Formula, Space group, Method, Unit cell volume [Å³], Number of formula units Z
SnSi7, "Pmm2, No. 25", DFT-PBE, 176.6, 1